Calculated properties

Within r2SCAN+rVV10 with HSE06 band edges, phosphorus at the selenium position in Ag1 Rb1 Se4 (P2₁2₁2₁) (position 4a, x/a = 0.14, y/b = 0.36, z/c = 0.82) is found to have a no. of unpaired electrons for defect charge +1 of 0.00, a no. of unpaired electrons for defect charge 0 of 1 and a no. of unpaired electrons for defect charge -1 of 0.00.
Potassium at the barium position in B1 Ba1 F1 O3 Zn1 (P6̄) (growth conditions giving the lowest defect formation energy) was studied in r2SCAN with HSE06 band edges (remark: further charges may be stable), where its charge-state 0 formation energy (EF at the VB maximum) equals 1.58 eV and its charge-state -1 formation energy (EF at the VB maximum) equals 2.78 eV.
Mo1 Rh3 Zn2 (P4/mmm) was studied in PBEsol, where its wavenumber of the lowest-lying optical phonon at the Brillouin zone centre (negative if imaginary) equals 102.6 cm^-1.
Within SevenNet-l3i5 (machine-learned potential), Ag3 Pt1 Zn4 (P4/mmm) is found to have a wavenumber of the lowest-lying optical phonon at the Brillouin zone centre (negative if imaginary) of 31.76 cm^-1.
YMnO3 (P63cm) was studied in r2SCAN+U and HSE06, where its maximum TSM electromechanical coupling k² equals 0.8 %, its largest effective transverse piezoelectric coefficient of a clamped film equals 0.34 C/m² and its max. energy harvesting FoM equals 0.72 GPa.
Within SevenNet-l3i5 (machine-learned potential), Ca2 Cu3 O5 (Cmmm) is found to have a V/N of 12.1 Å^3/atom.
Within r2SCAN, Ba1 Nb4 O6 (P4/mmm) is found to have a mean on-site interatomic force constant (IFC) for Ba of 87 N/m, a mean on-site interatomic force constant (IFC) for Nb of 304 N/m and a mean on-site interatomic force constant (IFC) for O of 184 N/m.
Ce1 Cl8 Rb2 (C2/m) was studied in r2SCAN+rVV10 shifted to the HSE06 gap, where its zero-frequency electronic refractive index equals 1.76, its ε∞ equals 3.10, its n(589 nm) equals 1.82, its long-wavelength birefringence equals 0.262, its optical anisotropy Δn (589 nm) equals 0.303 and its Abbe number equals 13.
Within r2SCAN+D4, C6H8P2O4S (P21/m) is found to have a formation enthalpy of -0.33 eV per atom.
Within HSE06, holes in rock-salt PrN (Fm-3m) is found to have a largest ratio of power factor to scattering time at 300 K of 37 ×10¹⁰ W/(m K² s), a largest ratio of power factor to scattering time at 600 K of 120 ×10¹⁰ W/(m K² s) and a largest ratio of power factor to scattering time at 900 K of 210 ×10¹⁰ W/(m K² s).
Co1 Ir1 P2 Sr1 (I4̄m2) was studied in r2SCAN, where its reflectivity for light of wavelength 450 nm equals 37 %, its reflectivity for light of wavelength 550 nm equals 40 %, its reflectivity for light of wavelength 633 nm equals 47 % and its reflectivity for light of wavelength 650 nm equals 47 %.
Cs2LiAlCl6 (P-3m1) was studied in r2SCAN+rVV10, where its in-plane (ab) electron effective mass equals 0.57 m_0 and its effective mass of electrons along the crystallographic c axis equals 1.1 m_0.
KAgScCl6 (C2) was studied in HSE06, where its computed Eg (direct) equals 1.69 eV.
Be1 Mg1 O4 Zn2 (I4̄2m) was studied in r2SCAN, where its wavenumber of the lowest-lying optical phonon at the Brillouin zone centre (negative if imaginary) equals 170.5 cm^-1.
VAs (F-43m) was studied in r2SCAN+rVV10, where its magnetic moment per atom equals 1.00 μB per atom.
A vacant molybdenum site in Mo1 S1 Se1 (P3̄m1) (growth conditions giving the lowest defect formation energy) was studied in r2SCAN+rVV10 with HSE06 band edges (remark: further charges may be stable), where its defect formation enthalpy with the Fermi energy at midgap equals 3.78 eV.